First-principles data

Crystal	Symmetry	Case	Method	Unpaired-electron count n_unp at a net charge of +1	Unpaired-electron count n_unp at a net charge of 0
Ag4SiO4 (silver orthosilicate)	P42/n	Ag self-interstitial (Ag_{i})	r²SCAN with HSE06 band edges	0.00	1